β-FeB (Pnma): calculated and measured properties

Young's modulus: calculated: vdW-DF3-opt2 362 GPa; PBE 365 GPa; PBEsol 377 GPa; RPBE 353 GPa; LDA 366 GPa; r2SCAN+rVV10 408 GPa; PBE0 323 GPa; HSE06 318 GPa; BLYP 313 GPa; revPBE 356 GPa; rVV10 364 GPa; r²SCAN 401 GPa; r2SCAN+D4 412 GPa; rev-vdW-DF2 360 GPa | lab: 343 GPa (298 K); 600 GPa (orthorhombic); 588.4 GPa (orthorhombic)
Density: calculated: r²SCAN 6.81 g/cm³; PBEsol 7.086 g/cm³; PBE 6.952 g/cm³ | lab: 6.75 g/cm³; 6.706 g/cm³ (X-ray); 6.73 g/cm³ (orthorhombic); 6.71 g/cm³ (X-ray density)
Lattice thermal conductivity at 300 K: calculated: r²SCAN 40 W/(m K) | lab: 12 W/(m K) (thermal conductivity, 293 K)